Computed values

HSE06 predicts that cubic TlBa2SbO6 (Fm-3m, No. 225) has a computed E_g of 1.12 eV.
HSE06 gives trigonal Ag6Cu3F14 (P3, No. 143) a computed E_g of 0.00 eV.
HSE06 gives BaBeO2 (P3121) a computed E_g of 5.80 eV.
r²SCAN predicts that hexagonal Sc3PdGa5 (P-62m, No. 189) has a computed E_g of 0.00 eV.
HSE06 predicts that triclinic C17H16N2S (P-1, No. 2) has a computed E_g of 2.16 eV.
r2SCAN+U predicts that FeTiO3F (P21) has a computed E_g of 2.55 eV.
HISS gives rhombohedral InGeTe2 (R-3m, No. 166) a computed E_g of 0.00 eV.
HSE06 gives NaAg2AcF8 (I422) a computed E_g of 3.12 eV.
HSE06+D3(BJ) predicts that hexagonal DyHBr2 (P6_3/mmc, No. 194) has a computed E_g of 0.00 eV.
LDA gives rhombohedral Al3GaGe4Se4 (R-3m, No. 166) a computed E_g of 0.48 eV.
HSE06 predicts that trigonal Ba3Sc2NpO9 (P-3m1, No. 164) has a computed E_g of 3.63 eV.
HISS predicts that rhombohedral Cd3Mg2Se2Te3 (R3m, No. 160) has a computed E_g of 1.71 eV.
HSE06 gives tetragonal SmGdO2Cl2 (P4mm, No. 99) (remark: 4f levels left out) a computed E_g of 6.21 eV.
HSEsol predicts that YTiTa2O8 (P2) has a computed E_g of 2.20 eV.
HSE06 predicts that monoclinic praseodymium orthotantalate (C2/c, No. 15) (remark: 4f levels left out) has a computed E_g of 5.67 eV.
r2SCAN+SOC gives InBY4Sb6 (Cm) a computed E_g of 0.00 eV.